DFT results

Compound & Space group & Functional & Remark & Result \\
\hline
Li2WTcO6 & R3 & r2SCAN+U & - & elastic modulus 86 GPa \\
glassy Si$_7$C$_{60}$N$_7$H$_{26}$ (at.%, mass density 2.591 g cm⁻³) & - & r2SCAN+rVV10 & a learned potential made the glass & Young's modulus E 299.331 GPa; average coordination number Z 3.504; average bond length d$_{avg}$ 1.554 Å; formation energy per atom (E$_{form}$) 0.199 eV/atom; pressure (−Tr(σ)/3) 16.838 GPa \\